DFT results

formula, symmetry, case, theory, remark, bulk modulus K [GPa]
BaCaIr2Ge6, Amm2, -, DFT-PBEsol, -, 96
SnGeSeTe, R3m, -, MACE-MPA-0 (machine-learned potential), -, 28
L21 Co2TiGe, -, -, DFT-r2SCAN, -, 199
CrFe5Si2, "I4/mmm, no. 139", on the lattice of CrFe5Al2, DFT-PBEsol, doubtful, 196